First-principles data

| formula | system | method | total energy per atom referenced to zero strain [meV per atom] | uniaxial stress (tension positive) [GPa] |
|---|---|---|---|---|
| lonsdaleite Si | +1.6% uniaxial strain along [11-20] | GGA-PBE | 2.616 | 2.548 |